Calculated properties

Compound & Symmetry & Functional & Remark & Net magnetic moment [μB per formula unit] \\
\hline
N$_2$S$_3$Cl & Pbca & HSE06+D3 & - & 0.00 \\
zirconium vanadium selenide (Zr$_3$VSe$_6$) & R$\bar{3}$ & r2SCAN & - & 0.00 \\
barium zinc sulfide (BaZnS$_2$) & P3$_1$21 & r2SCAN & - & 0.00 \\
intermetallic MgRu & C2 & r2SCAN & - & 0.00 \\
CoCu2Al & R3m & vdW-DF2 & another spin order may be lower & 0.86 \\
cobalt nickel boride (CoNi$_7$B$_4$) & Cmm2 & LDA & - & 0.01 \\
titanium zirconium vanadium nitride (TiZr$_2$VN$_4$) & P4mm & PBE & another spin order may be lower & 1.26 \\
vanadium boride (VB$_3$) & C2/m & r2SCAN & - & 0.00 \\
Fe$_2$GeO$_5$ & Cmcm & r2SCAN+rVV10 & other calculations of this phase find no net moment & 10.0 \\
HSI & P21 & r2SCAN+D4 & - & 0.00 \\
magnesium cadmium telluride (Mg$_3$CdTe$_4$) & P$\bar{4}$3m & r2SCAN+rVV10 & - & 0.00 \\
manganese molybdenum oxide (Mn$_6$MoO$_{12}$) & R$\bar{3}$ & PBE+U & other calculations of this phase find no net moment & 24.00 \\
CrPoAt & P21/m & r2SCAN+rVV10 & - & 0.00 \\
intermetallic Pt$_3$Cu$_7$ & C2/m & r2SCAN & - & 0.00 \\
La3BN & P3m1 & r2SCAN+rVV10 & the magnetic order is undecided & 0.00 \\
cadmium zinc oxide (CdZn$_2$O$_3$) & Cc & r2SCAN & - & 0.00 \\